Within GGA-PBE, IrPd2Ni5Si8 (space group Pm, #6) is found to have a unit cell volume of 212.4 Å³ and a number of formula units Z of 1.

Au7AgCuSn3 (space group Imm2) was studied in GGA-PBEsol, where its volume of the conventional unit cell (24 atoms) equals 431.0 Å³.

AlB2-type TiB2 (space group P6/mmm, #191) was studied in RPBE, where its conventional cell volume equals 26.19 Å³, its number of atoms in the cell equals 3 and its volume per atom equals 8.730 Å³.

Li2BeGeS4 (space group I-4, #82) was studied in r²SCAN, where its volume of the unit cell (Z = 2) equals 293.9 Å³.

GeBrCl (space group Pm) was studied in optB86b-vdW, where its unit cell volume equals 167.2 Å³, its number of atoms in the cell equals 6 and its volume per atom equals 27.86 Å³.

Within rev-vdW-DF2, In4C2Ge (space group R3m, #160) is found to have a cell volume (hexagonal axes, 21 atoms) of 436.0 Å³ and a volume per atom of 20.76 Å³.

FeTi2Si2 (space group Immm, #71) was studied in r²SCAN, where its unit cell volume (10 atoms) equals 137.0 Å³ and its volume per atom equals 13.70 Å³.

BaCo2CN (space group Fmmm, #69) was studied in MACE-MPA-0 (machine-learned potential), where its unit cell volume equals 684.8 Å³ and its number of atoms in the cell equals 40.

Within vdW-DF3-opt2, TiHfSb (space group I4/mmm) is found to have a unit cell volume (12 atoms) of 244.9 Å³.

AlWReO8 (space group P3m1, #156) was studied in r²SCAN+rVV10, where its unit-cell volume equals 156.6 Å³ and its number of formula units Z equals 1.

PtGe2 (space group Pnnm, #58) was studied in PET-OMAD-S (machine-learned potential), where its unit-cell volume (Z = 2) equals 104.5 Å³.

Within r²SCAN+D3(BJ)-ATM, HfCuGa2 (space group P4/mmm, #123) is found to have a conventional cell volume (Z = 1) of 61.80 Å³ and a volume per atom of 15.45 Å³.

Within MACE-MPA-0 (machine-learned potential), ZnSiN2 (space group R3m, #160) is found to have a unit cell volume (hexagonal axes, 12 atoms) of 130.3 Å³.

Within r²SCAN, Ta4FeP (space group P4/mcc, #124) is found to have a unit-cell volume (Z = 2) of 187.3 Å³.

Within r²SCAN, Zn2SnSiN4 (space group Pc, #7) is found to have a volume of the conventional unit cell (16 atoms) of 189.0 Å³.

ZnSc2ZrN4 (space group I-4, #82) was studied in GGA-PBEsol, where its unit-cell volume (Z = 2) equals 221.4 Å³.

Within PET-MAD-S 1.6+D3(BJ) (machine-learned potential), Mo4S5TeSe2 (space group Pm) is found to have a volume of the unit cell of 233.6 Å³ and a number of formula units Z of 1.

Au2AgAl (space group P4/mmm, #123) was studied in r²SCAN, where its unit cell volume equals 66.73 Å³ and its number of formula units Z equals 1.

Within r²SCAN, wurtzite LaN is found to have a volume of the conventional unit cell of 87.68 Å³, a number of atoms in the cell of 4 and a volume per atom of 21.92 Å³.

Within GGA-PBEsol, B2 NiAl (space group Pm-3m) is found to have a unit cell volume of 23.63 Å³ and a number of formula units Z of 1.

Within r²SCAN, SmAu3Al7 (space group R-3c, #167) is found to have a unit-cell volume (hexagonal axes) of 1191 Å³ and a number of atoms in the cell of 66.

Ag2HgSiSeTe3 (space group Cm, #8) was studied in HSE, where its unit-cell volume (16 atoms) equals 484.8 Å³ and its volume per atom equals 30.30 Å³.

Within r²SCAN+SOC, Pd7Zn (space group Fm-3m, #225) is found to have a conventional cell volume (Z = 4) of 470.7 Å³.

Cd2SeTe (space group R3m, #160) was studied in GGA-PBE, where its volume of the unit cell (hexagonal axes) equals 397.2 Å³ and its number of formula units Z equals 3.